Compound	Space group	Method	Result
D022 TiAl3	I4/mmm	LDA	unit-cell volume 121.0 Å³; number of atoms in the cell 8; volume per atom 15.13 Å³
tetragonal Ga₂Ru₂Ti	#139	r2SCAN	unit-cell volume (10 atoms) 140.9 Å³
CuPt-ordered AlAs₂Ga	-	PET-OMat-S (machine-learned potential)	unit-cell volume (hexagonal axes) 284.1 Å³; number of formula units Z 3
orthorhombic Al₂MgO₄	#63	MACE-MPA-0+D3(BJ) (machine-learned potential)	unit-cell volume 241.5 Å³; number of atoms in the cell 28
rhombohedral SSe₃Sr₄	#166	r²SCAN+rVV10	unit-cell volume (hexagonal axes) 709.7 Å³; number of formula units Z 3
cubic Na	#229	PBE+D4	unit-cell volume (2 atoms) 72.64 Å³
double perovskite CrO₆Sr₂Ta	-	r2SCAN	unit-cell volume 490.4 Å³; number of formula units Z 4
monoclinic Cl₁₄Po₃Zr₃	#3	HSE06+D3	unit-cell volume 568.2 Å³; number of atoms in the cell 20
monoclinic AlAu₈Pd₂	#12	PET-MAD-S 1.6 (machine-learned potential)	unit-cell volume (Z = 2) 371.7 Å³
tetragonal Ag₂Ba₃Mg	#123	PET-MAD-S 1.6 (machine-learned potential)	unit-cell volume 214.1 Å³; number of atoms in the cell 6; volume per atom 35.69 Å³
tetragonal ordered InAs₀.₅Sb₀.₅	#115	WC	unit-cell volume (4 atoms) 124.5 Å³
trigonal BaMg₂N₂O₈	#147	vdW-DF3-opt2	unit-cell volume 176.3 Å³; number of atoms in the cell 13; volume per atom 13.56 Å³
Sn2SSe3	P3m1	LDA	unit-cell volume 142.4 Å³; number of formula units Z 1
CaMnNiGe2	P4/nmm	r2SCAN	unit-cell volume (Z = 2) 175.4 Å³; volume per atom 17.54 Å³
rhombohedral MgNi₄Ti₃	#166	r2SCAN	unit-cell volume (hexagonal axes) 323.5 Å³; number of formula units Z 3
ScSnBr5	Immm	PET-MAD-S 1.6 (machine-learned potential)	unit-cell volume 505.7 Å³; number of atoms in the cell 14; volume per atom 36.12 Å³
cubic H₆OsSr₂	#225	HSE06	unit-cell volume 440.4 Å³; number of atoms in the cell 36
rhombohedral B₃Ba₃GdO₉	#148	r2SCAN	unit-cell volume (hexagonal axes) 1399 Å³; number of formula units Z 6
rhombohedral Cd₂STe₄Zn₃	#160	r2SCAN	unit-cell volume (hexagonal axes) 877.3 Å³; number of atoms in the cell 30
trigonal ClF₂Na₃	#164	MS1	unit-cell volume 92.48 Å³; number of formula units Z 1
orthorhombic Cl₂HLi	#31	r2SCAN	unit-cell volume 135.7 Å³; number of atoms in the cell 8
rhombohedral Lu₂O₃	#167	PBEsol	unit-cell volume (hexagonal axes, 30 atoms) 402.7 Å³; volume per atom 13.42 Å³
trigonal Au₆Cs₄S₅	#157	PET-OMat-S (machine-learned potential)	unit-cell volume (Z = 1) 541.6 Å³
trigonal BaHMgP	#156	optB88-vdW	unit-cell volume 86.50 Å³; number of atoms in the cell 4; volume per atom 21.63 Å³